Simulation summary

Calculations on yttrium oxide nitrate hydroxide (space group P2₁) with DFT-r2SCAN yield a largest longitudinal e of 0.20 C/m², a largest longitudinal d of 2.3 pC/N, a largest shear d of 3.3 pC/N, a size of hydrostatic d of 0.7 pC/N, a largest longitudinal g of 33.3 mV m/N and a largest thickness coupling k2 of 0.5 %.
Calculations on YAgSe₂ (space group P2₁2₁2₁) with DFT-r2SCAN yield a largest longitudinal e of 0.04 C/m², a largest longitudinal d of 1.0 pC/N, a largest shear d of 5.1 pC/N, a size of hydrostatic d of 0.0 pC/N, a largest longitudinal g of 6.9 mV m/N and a largest thickness coupling k2 of 0.0 %.
Calculations on molybdic oxide (space group P6₃) with DFT-r2SCAN yield a largest longitudinal e of 2.80 C/m², a largest longitudinal d of 26.3 pC/N, a largest shear d of 61.3 pC/N, a size of hydrostatic d of 12.9 pC/N, a largest longitudinal g of 109 mV m/N and a largest thickness coupling k2 of 30.0 %.